{"compound": "FePaMoO6", "space_group": "P-31c", "method": "r2SCAN+U", "average volume per atom [Å^3/atom]": 12.2}
{"compound": "LaThPd6", "space_group": "No. 123", "method": "DFT-r2SCAN", "calculated bandgap energy [eV]": 0.00}
{"compound": "Li4Ca2MgSi2N6", "space_group": "No. 12", "system": "at 300 K", "method": "DFT-r2SCAN", "median mean free path of heat carriers [nm]": 22, "v_median of heat-carrying phonons [km/s]": 5.2, "κ-weighted median phonon relaxation time [ps]": 3.7}
{"compound": "C4H20I8N2O4Sb2", "space_group": "No. 14", "method": "r2SCAN+rVV10", "calculated bandgap energy [eV]": 2.21}
{"compound": "Cs2CrBr2Cl2", "space_group": "No. 64", "method": "r2SCAN+U+rVV10 shifted to the HSE06 gap", "threshold energy for direct absorption of 1 per micrometer [eV]": 3.22, "calculated E_onset − Eg [eV]": 0.02, "threshold energy for direct absorption of 10 per micrometer [eV]": 3.23, "linear absorption coefficient (direct transitions, 589 nm) [per μm]": 0.00, "maximum theoretical PV efficiency for a 0.5-micrometer-thick absorber (direct absorption only) [%]": 2.7}
{"compound": "Sb2TeSe2", "space_group": "No. 166", "system": "(0001) surface plane", "method": "r2SCAN+rVV10", "surface ionization energy [eV]": 5.41}
{"compound": "AlGaSb2(001) covered by Ni4B3", "method": "DFT-r2SCAN", "specific interface energy γi [J m-2]": 1.06}
{"compound": "LiCuSc2Se4", "space_group": "No. 121", "system": "+3.6% shear strain between [100] and [001]", "method": "vdW-DF2", "calculated lowest direct bandgap [eV]": 1.537}